DFT results

Q: What does DFT-r2SCAN give for a (101̄7)-oriented surface of rhombohedral Sc₂SiTe (R3̄m)?
A: The surface energy is 0.81 J/m2.

Task: estimate the DFT-r2SCAN result for MgPtGa4 (Cmcm).
Answer: mean Bader basin volume (Mg) 6.7 Å³, mean Bader basin volume (Pt) 25.2 Å³ and mean Bader basin volume (Ga) 18.4 Å³

Q: What does DFT-r2SCAN give for La2CoNi2 (Immm)?
A: The electrons per atom (filled shells, Ni 3d) is 8.8 and the band centre from the Fermi level (filled shells, Ni 3d) is -2.07 eV.

Task: estimate the DFT-r2SCAN result for tetragonal SiZr₃ (P4₂/n) (at 600 K) (remark: metallic, and in good metals electrons carry most of the heat; the lattice part leaves out scattering by electrons, so may be too high).
Answer: lattice thermal conductivity 2.8 W/(m K), isotopically pure lattice thermal conductivity 2.9 W/(m K), lattice thermal conductivity in 100 nm grains 2.1 W/(m K), lattice thermal diffusivity 1.4 mm²/s, isochoric heat capacity 1.96 MJ/(m³ K) and heat capacity weighted anharmonic linewidth percent of frequency 1.5

Q: What does r2SCAN and r2SCAN+rVV10 give for Si2SeS3 (Cm) (remark: signs depend on the cell's orientation)?
A: The electrons' part of the Pockels coefficient (r11) is -0.41 pm/V, the electrons' part of the Pockels coefficient (r33) is -0.26 pm/V, the electrons' part of the Pockels coefficient (r13) is -0.16 pm/V, the electrons' part of the Pockels coefficient (r23) is -0.06 pm/V, the electrons' part of the Pockels coefficient (r53) is 0.02 pm/V and the electrons' part of the Pockels coefficient (r62) is -0.04 pm/V.

Task: estimate the r2SCAN with HSE06 band edges result for Ni₃Hf deposited on amorphous ZrO₂ (remark: a learned potential made the glass; doubtful).
Answer: hole barrier 3.893 eV

Q: What does DFT-r2SCAN give for tetragonal Rh₄TiZr₃ (P4/mmm)?
A: The formation energy is -0.78 eV/atom.

Task: estimate the DFT-r2SCAN result for cubic NiSSe (P2₁3) (at 600 K).
Answer: frequency below which heat is carried in 100 nm grains (50%) 80 cm-1 and frequency below which heat is carried in 100 nm grains (90%) 142 cm-1

Q: What does r2SCAN+rVV10 give for GdInPo2 (R-3m)?
A: The electron density of states mass is 1.6 m_e, the effective density of conduction states at 300 K is 5.3e+19 per cm³, the distance to the next conduction band of its spin is 0.09 eV, the hole mass is 0.21 m_e, the hole density of states mass is 0.22 m_e and the effective density of valence states at 300 K is 2.6e+18 per cm³.

Task: estimate the r2SCAN+rVV10 result for P63/mmc MoSe2(0001) on Cmcm InVO4(010).
Answer: work of separation 0.285 J/m², shortest distance across 3.07 Å and interface dipole -1.42 eV

Q: What does r2SCAN+rVV10 give for monoclinic Ca₂PtSb (P2₁/m)?
A: The computed band gap is 0.00 eV.

Task: estimate the DFT-r2SCAN result for monoclinic Bi₂O₅Sr₂ (P2₁/c).
Answer: rms displacement at 298 K (O, a) 0.115 Å, rms displacement at 298 K (O, b) 0.110 Å and rms displacement at 298 K (O, c) 0.111 Å